Calculated properties

Formula & Space group & Method & Remark & p-type limit of E$_{F}$ − E$_{V}$ [eV] & Depth of the n-type pinning level below E$_{C}$ [eV] \\
\hline
tetragonal Hf$_{3}$GeO$_{8}$ & I$\bar{4}$2m, tetragonal & r2SCAN with HSE06 band edges & - & 1.56 & 2.05 \\
orthorhombic Ag$_{2}$SiO$_{3}$ & P2$_{1}$2$_{1}$2$_{1}$, orthorhombic & r2SCAN with HSE06 band edges & only lower bounds & -0.30 & 0.26 \\
AgIn2PSe2 & I-4m2 & r2SCAN+rVV10 with HSE06 band edges & - & 0.44 & -0.16 \\
tetragonal BaTe$_{3}$ & P$\bar{4}$2$_{1}$m, tetragonal & r2SCAN+rVV10 with HSE06 band edges & - & -0.14 & 0.25 \\
monoclinic In$_{2}$Te$_{2}$Se & Cc, monoclinic & r2SCAN+rVV10 with HSE06 band edges & - & 0.25 & -0.13 \\